First-principles data

Formula; Space group; Functional; Remark; Result
Sr2AlVO5; Ima2; r2SCAN+U and HSE06; -; "elastic constant (C44) 75.1 GPa; elastic constant (C55) 66.8 GPa; elastic constant (C66) 74.8 GPa"
C12H24Br2CaN6O7; C2; r2SCAN+rVV10; -; "elastic constant (C11) 36.2 GPa; elastic constant (C12) 13.8 GPa; elastic constant (C13) 14.0 GPa; elastic constant (C22) 21.1 GPa; elastic constant (C23) 15.6 GPa; elastic constant (C33) 24.0 GPa"
Pr2Ni2Cd; P4/mbm; r2SCAN; -; "elastic constant (C11) 91.3 GPa; elastic constant (C12) 60.0 GPa; elastic constant (C13) 57.6 GPa; elastic constant (C33) 98.7 GPa; elastic constant (C44) 36.0 GPa; elastic constant (C66) 36.3 GPa"
CaMg2Ga6; Immm; r2SCAN; -; "elastic constant (C44) 40.4 GPa; elastic constant (C55) 23.9 GPa; elastic constant (C66) 36.9 GPa"
MgSiAsP; I2_12_12_1; r2SCAN; -; "elastic constant (C44) 51.3 GPa; elastic constant (C55) 52.0 GPa; elastic constant (C66) 40.0 GPa"
HfTaGe; I4/mmm; r2SCAN; -; "elastic constant (C11) 217 GPa; elastic constant (C12) 175 GPa; elastic constant (C13) 97.8 GPa; elastic constant (C33) 333 GPa; elastic constant (C44) 83.1 GPa; elastic constant (C66) 165 GPa"
CuSeO3; P21/c; r2SCAN; -; "elastic constant (C44) 21.3 GPa; elastic constant (C55) 34.8 GPa; elastic constant (C66) 28.0 GPa; elastic constant (C15) 13.5 GPa; elastic constant (C25) 5.5 GPa; elastic constant (C35) 1.2 GPa"
Mg2CrO4; C2/c; r2SCAN+U; -; "elastic constant (C11) 227 GPa; elastic constant (C12) 132 GPa; elastic constant (C13) 134 GPa; elastic constant (C22) 232 GPa; elastic constant (C23) 130 GPa; elastic constant (C33) 232 GPa"
V3O5F; Pmn21; r2SCAN+U and HSE06; -; "elastic constant (C11) 363 GPa; elastic constant (C12) 146 GPa; elastic constant (C13) 147 GPa; elastic constant (C22) 242 GPa; elastic constant (C23) 145 GPa; elastic constant (C33) 249 GPa"
parawollastonite (CaSiO3); P21/c; r2SCAN; -; elastic constant (C46) 2.1 GPa
V6Ni16Si7; Fm-3m; r2SCAN; -; "elastic constant (C11) 332 GPa; elastic constant (C12) 136 GPa; elastic constant (C44) 112 GPa"
Sc7SbS5; Cmcm; r2SCAN; -; "elastic constant (C11) 159 GPa; elastic constant (C12) 75.5 GPa; elastic constant (C13) 61.3 GPa; elastic constant (C22) 141 GPa; elastic constant (C23) 73.3 GPa; elastic constant (C33) 165 GPa"
Ca2NiTeO6; P2_1/c; r2SCAN+U; -; elastic constant (C46) 1.1 GPa
Ba8SrB6N12; Pm-3m; r2SCAN; -; "elastic constant (C11) 125 GPa; elastic constant (C12) 39.4 GPa; elastic constant (C44) 22.0 GPa"
BaLaAuO3; Cmcm; r2SCAN; elastically unstable; "elastic constant (C11) 108 GPa; elastic constant (C12) 30.8 GPa; elastic constant (C13) 40.3 GPa; elastic constant (C22) 59.8 GPa; elastic constant (C23) 35.2 GPa; elastic constant (C33) 186 GPa"
rock salt LuBi; Fm-3m; r2SCAN+rVV10; -; "elastic constant (C11) 155 GPa; elastic constant (C12) 17.8 GPa; elastic constant (C44) 29.1 GPa"